DFT results

Sb2SeSI2 (space group Pmc21) by PBE+D3(BJ) -> unit-cell volume (12 atoms) 357.8 Å³
Sr₄CaSi₂ (space group C2/c) by r²SCAN -> unit-cell volume (Z = 4) 1016 Å³
U₂PH₂Se (space group P3̄m1) by r²SCAN -> unit-cell volume 100.6 Å³, number of formula units Z 1
zinc blende cadmium(II) selenide by PBEsol -> unit-cell volume (8 atoms) 225.8 Å³
CaMoFe (space group Cmcm) by r²SCAN -> unit-cell volume (72 atoms) 1687 Å³
Li₂In₅ (space group C2/m) by r²SCAN -> unit-cell volume (14 atoms) 317.5 Å³, volume per atom 22.68 Å³
Mg₂AgGaTe₃Se (space group Cc) by PBEsol -> unit-cell volume (Z = 4) 958.5 Å³
CuPt-ordered Ga₂AsSb (space group R3m) by SevenNet-l3i5 (machine-learned potential) -> unit-cell volume (hexagonal axes, 12 atoms) 318.2 Å³
CuScTi₁₂O₂₆ (space group C2/m) by r²SCAN+U -> unit-cell volume (160 atoms) 1843 Å³
BaSrHf₂O₆ (space group P4/mmm) by PBE -> unit-cell volume 146.6 Å³, number of formula units Z 1
AcLaTl₂S₄ (space group P2/m) by SG4 -> unit-cell volume (Z = 1) 231.4 Å³, volume per atom 28.93 Å³
Sr7Pb3N2 (space group Cmmm) by r²SCAN -> unit-cell volume (Z = 2) 710.6 Å³